First-principles data

compound, space group, system, method, remark, result
monoclinic InGe3Bi, P2_1/m, -, r2SCAN+rVV10, -, D_calc 7.62 g/cc; energy above the convex hull of competing phases 280 meV/atom; cohesion energy 3.21 eV/atom; D(EF) 0.43 per eV per atom
Ca3ZrSi2O9, P21/c, -, DFT (r2SCAN), -, net magnetization 0.00 μB/atom
orthorhombic KTeF5, Pbcm, -, DFT (r2SCAN), -, effective electron mass in the c direction 1.0 m_0; conduction-band effective mass along b 1.1 m_0; electron effective mass along a 1.1 m_0
CdPd3O4, Pm-3n, -, hybrid DFT (HSE06), -, "calculated smallest direct band-gap energy Eg,dir 0.37 eV; calculated SOC-corrected band gap 0.29 eV; calculated smallest direct gap including spin–orbit coupling (SOC) 0.29 eV"
orthorhombic La2ScGe2, Immm, -, DFT (r2SCAN), "metallic, and in good metals electrons carry most of the heat", κel at 300 K from the Wiedemann–Franz relation 14 W/m·K; ratio of bulk modulus to shear modulus 1.48; longitudinal sound velocity 4.61 km s⁻¹; shear sound velocity 2.75 km s⁻¹; mean sound speed 3.04 km s⁻¹; theoretical minimum κL 0.63 W/m·K
orthorhombic Sr3Pd3Zn8, Immm, -, DFT (r2SCAN), -, shear modulus G 25.1 GPa; Young's modulus 64.1 GPa; Poisson's coefficient ν 0.27; D_calc 6.60 g/cc; bulk modulus B 39.5 GPa
orthorhombic SrRh2O4, Pnma, -, DFT (r2SCAN), -, splitting of the top two valence bands 0.00 eV
monoclinic NbWCN, Pm, under biaxial strain of -1.5% in the (001) plane, DFT-PBEsol, -, mean atomic volume 12.4 Å³ per atom
monoclinic Li2InPaBr8, P2/m, -, r2SCAN+rVV10, -, electron density-of-states effective mass 28 m_0; electron effective density of states (Nc) at 300 K 3.7e+21 cm^-3; energy separation to the next conduction band 0.14 eV; hole effective mass 0.87 m_0; mh* (DOS) 2.2 m_0; valence band effective density of states Nv at 300 K 8e+19 cm^-3
orthorhombic ordered Rb0.5K0.5CO, Cmcm, -3% uniaxial strain parallel to [010], DD-r2SCANH, -, calculated band gap Eg 5.22 eV
SiAs4Se8, P-4, -, r2SCAN+rVV10, -, compression modulus 18 GPa
monoclinic ScPt2Si2, C2/m, -, DFT (r2SCAN), -, "CIELAB lightness L* 75; a* 1; colour coordinate b* 5; CIE 1976 a,b chroma 5"
orthorhombic Sc3AuC, Imma, -, DFT (r2SCAN), -, Im ε_inter at ħω = 3 eV 11; Im ε_inter at ħω = 5 eV 10
tetragonal V2Pd9Ga, P4/mmm, -, DFT (r2SCAN), -, "intraband plasma frequency 3.22 eV; vF,rms 3.12 ×10⁵ m/s; electrical resistivity times electron MFP 16.6 ×10⁻¹⁶ Ω m²; min. plasma freq. 1.69 eV; largest principal plasma frequency 3.76 eV; resistivity–mean free path product along the best axis 12.5 ×10⁻¹⁶ Ω m²"
rhombohedral Cd4SeF6, R-3m, -, DFT (r2SCAN), -, average net Bader charge per Cd atom 1.38 e; average net Bader charge per Se atom -0.88 e; average net Bader charge per F atom -0.77 e
Ta6Rh5Ir, Immm, -, DFT (r2SCAN), -, "intraband plasma frequency 6.67 eV; vF,rms 6.17 ×10⁵ m/s; electrical resistivity times electron MFP 7.23 ×10⁻¹⁶ Ω m²; min. plasma freq. 6.02 eV; largest principal plasma frequency 7.03 eV; resistivity–mean free path product along the best axis 6.61 ×10⁻¹⁶ Ω m²"
orthorhombic Ag2MgF5, Pbcn, -, DFT (r2SCAN), -, avg. Bader vol. (Ag) 18.2 Å³; avg. Bader vol. (Mg) 4.5 Å³; avg. Bader vol. (F) 14.6 Å³
monoclinic NiV(PO4)2, P2_1/m, -, r2SCAN+U, -, vibrational free energy at 50 K 93 meV/atom; vibrational free energy at 100 K 92 meV/atom; vibrational free energy at 200 K 86 meV/atom; vibrational free energy at 298 K 74 meV/atom; vibrational free energy at 1000 K -135 meV/atom
Pt0.25Pd0.75Ge, Pnma, random alloy, DFT (r2SCAN), -, formation energy -0.44 eV/atom
triclinic Zn7(SO4)2(OH)10, P-1, -, r2SCAN shifted to the HSE06 gap, -, "lowest photon energy with direct absorption coefficient α_dir ≥ 1 μm⁻¹ 5.93 eV; calculated onset–gap separation (E_onset − E_gap) 0.79 eV; lowest photon energy with direct absorption coefficient α_dir ≥ 10 μm⁻¹ 7.01 eV; linear absorption coefficient (direct transitions, 589 nm) 0.00 per μm; maximum theoretical PV efficiency for a 0.5-micrometer-thick absorber (direct absorption only) 0.0 %"
Li4SrP2, R-3m, at 300 K, DFT (r2SCAN), -, "κL,a 4.2 W/m·K; lattice thermal conductivity along the b axis 4.2 W/m·K; κph ∥ c 2.8 W/m·K"
Rb2B2S5, Pnma, -, r2SCAN+rVV10, -, energy above the hull (EAH) 14 meV/atom; cohesion energy 4.21 eV/atom; D_calc 2.44 g/cc
monoclinic RbHS2O7, P2_1/c, -, DFT (r2SCAN), -, energy above the hull (EAH) 0.0 meV/atom; cohesion energy 4.14 eV/atom; D_calc 2.66 g/cc
tetragonal Ti3RhPt2, P4/mmm, -, DFT (r2SCAN), "metallic, and in good metals electrons carry most of the heat", ratio of bulk modulus to shear modulus 2.55; longitudinal sound velocity 5.22 km s⁻¹; shear sound velocity 2.65 km s⁻¹; mean sound speed 2.97 km s⁻¹; Debye temperature 357 K; theoretical minimum κL 0.95 W/m·K
Cu2ZnSiSe3S, Cm, "(001) surface, ending in half a plane of Cu over SeS, from the bulk band edges", hybrid DFT (HSE06), -, surface electron affinity χ 3.52 eV
monoclinic BiMgVO5, P2_1/c, "temperature: 300, mass of: Bi, mass: 45.0", "Boltzmann equation in the hybrid HSE06, with Bi's mass set to 45", -, "proportion of lattice thermal conductivity due to interband phonon tunnelling at 300 K (Boltzmann transport, HSE06, modified mass for one element) 18.85 %; HSE06-BTE ratio of four-phonon to total scattering for heat-conducting modes at T = 300 K, with the mass of one atomic species altered 9.2 %; phonon mean free path at 50% cumulative lattice thermal conductivity at 300 K (BTE, HSE06, one element's mass changed) 24.6 nm; a-axis phonon thermal conductivity κph at T = 300 K from HSE06 Boltzmann transport with one element's mass artificially changed 3.39 W/m·K; κL along b at 300 K (BTE, HSE06, one element's mass modified) 2.71 W/m·K; lattice thermal conductivity along the c axis at 300 K (BTE, HSE06) with the atomic mass of one element altered 3.57 W/m·K"
MgBeSe2, Cm, at 300 K, DFT (r2SCAN), -, ω at 50% κph accumulation 59 cm-1; ω at 90% κph accumulation 132 cm-1
ScZrFeRh, P4mm, -, DFT (r2SCAN), -, average net Bader charge per Sc atom 1.50 e; average net Bader charge per Zr atom 1.40 e; average net Bader charge per Fe atom -1.32 e; average net Bader charge per Rh atom -1.57 e
trigonal Pt4Cu5Al3, P3m1, in the unit cell of Ag4Cu5Al3, HISS+SOC, -, density of electronic states g(E) within roughly 0.4 eV on either side of the Fermi level 0.260 states/eV per atom
tetragonal CaPdMnGe2 (100) surface, I-4m2, thickness t = 8.3 Å, DFT-PBEsol, doubtful, spin polarisation in the vicinity of the Fermi level 27.12 %
rhombohedral SnS2, R-3m, under biaxial strain of +1% in the (10-10) plane, rev-vdW-DF2, doubtful, directionally averaged hole effective mass (harmonic mean) 1.103 m_0
Ca2Ru5Ga9, I4/mmm, -, DFT (r2SCAN), -, Im ε_inter at ħω = 0.5 eV 29; Im ε_inter at ħω = 0.75 eV 26; Im ε_inter at ħω = 1 eV 25; Im ε_inter at ħω = 1.25 eV 21; Im ε_inter at ħω = 1.5 eV 20; Im ε_inter at ħω = 2 eV 22